When LiSmS2 [C2/m] is calculated with r2SCAN+rVV10, the G is 33 GPa and the elastic modulus (E) is 83 GPa.
When HfRh5Ga4 [P4/mmm] is calculated with r2SCAN, the interband ε2 at 3 eV is 13 and the interband ε2 at 5 eV is 7.0.
We ran r2SCAN on Mg2V2O7 [C2/m] and found that its root mean square displacement (RMSD) of Mg along the crystallographic a axis at 298 K is 0.093 Å, its √⟨u_b²⟩ of Mg at 298 K is 0.083 Å, its Mg c-axis RMS displacement at 298 K is 0.095 Å, its root mean square displacement (RMSD) of V along the crystallographic a axis at 298 K is 0.123 Å, its √⟨u_b²⟩ of V at 298 K is 0.079 Å and its V c-axis RMS displacement at 298 K is 0.083 Å.
We ran r2SCAN on ruthenium-99 Mössbauer spectra of La6RuIrAu2 [P2_1/c] and found that its isomer shift (IS) at the Ru site relative to Ru metal is 0.48 mm/s, its Ru quadrupole coupling constant is 0.25 mm/s, its electric field gradient (EFG) Vzz at ruthenium nuclei is 3.19 ×10²¹ V/m² and its Ru-site field-gradient asymmetry parameter is 0.59.